DFT results

With MACE-MPA-0 (machine-learned potential), we obtain for cubic trisilver phosphate (uniaxial strain ε = +0.8% along [001]) an E(ε) − E(0) of 0.122 meV/atom and a uniaxial stress (+ tensile, − compressive) of 0.338 GPa.
Calculations on Co5IrSc6 (space group Cmmm, No. 65) (uniaxial strain ε = +1.5% along [001]) with r2SCAN (remark: doubtful) yield an E(ε) − E(0) of 1.890 meV/atom and a uniaxial stress (+ tensile, − compressive) of 2.547 GPa.
With PET-OMat-S (machine-learned potential), we obtain for CaFe2Si2 (space group I4/mmm, No. 139) (uniaxial strain ε = -1% along [100]) an E(ε) − E(0) of 0.737 meV/atom and a uniaxial stress (+ tensile, − compressive) of -1.463 GPa.
With PET-OMAD-S (machine-learned potential), we obtain for chalcopyrite AgSe2Tl (-0.75% (100) biaxial strain) an E(ε) − E(0) of 0.417 meV/atom and an average in-plane normal stress (+ tensile, − compressive) of -0.304 GPa.
Calculations on TeO3 (space group R-3c) (-1% biaxial strain in the (0001) plane) with PET-MAD-S 1.6+D3(BJ) (machine-learned potential) yield an E(ε) − E(0) of 1.246 meV/atom and an average in-plane normal stress (+ tensile, − compressive) of -1.802 GPa.
Calculations on a sheet of GaB3N2P2 (-2% uniaxial strain in its plane, at right angles to a shortest lattice vector) with GFN1-xTB (tight binding) yield an E(ε) − E(0) of 4.080 meV/atom and a uniaxial stress (tension positive) of -3.197 N/m.
With GFN1-xTB (tight binding), we obtain for Ge3Si5 (space group R3m, No. 160) (uniaxial strain ε = +1.6% along [0001]) an E(ε) − E(0) of 2.304 meV/atom and a uniaxial stress (+ tensile, − compressive) of 2.017 GPa.
With PBEsol, we obtain for Al3N4Sc (space group R3m, No. 160) (+1.5% (0001) biaxial strain, out-of-plane dimension fixed) an E(ε) − E(0) of 6.853 meV/atom and an average in-plane normal stress (+ tensile, − compressive) of 6.235 GPa.
With HSE06, we obtain for UIr2Ge2 (space group I4/mmm) (+3% biaxial strain in the (001) plane, other dimensions held) (remark: not the ground state; doubtful) an E(ε) − E(0) of 34.73 meV/atom and an average in-plane normal stress (+ tensile, − compressive) of 9.637 GPa.
With rVV10, we obtain for C7H4Cl2O (space group P2_1, No. 4) (+3% (001) biaxial strain, out-of-plane dimension fixed) an E(ε) − E(0) of 1.989 meV/atom and an average in-plane normal stress (+ tensile, − compressive) of 0.774 GPa.
Calculations on Co3NiPd2Pt2 (space group I-4m2, No. 119) (-0.75% (100) biaxial strain) with EAM (force field) yield an E(ε) − E(0) of 0.916 meV/atom and an average in-plane normal stress (+ tensile, − compressive) of -1.534 GPa.
With PBEsol, we obtain for H4La4S2SeTe (space group C2/m, No. 12) (+0.75% (010) biaxial strain) an E(ε) − E(0) of 1.031 meV/atom and an average in-plane normal stress (+ tensile, − compressive) of 1.156 GPa.